Simulation summary

Q: What does HISS give for Al2NiY (Cmcm, orthorhombic)?
A: The cell volume V is 281.5 Å³ and the number of atoms in the cell is 16.

Q: What does DFT (PBE) give for rock-salt CaTe (Fm-3m, cubic)?
A: The cell volume V is 262.1 Å³, the number of formula units Z is 4 and the volume per atom is 32.76 Å³.